Calculated properties

formula & symmetry & theory & remark & formation energy from the elements [eV per atom] \\
\hline
MgHf$_{3}$C & Pm$\bar{3}$m & LDA & doubtful: it includes the strain energy of another functional's geometry & -0.33 \\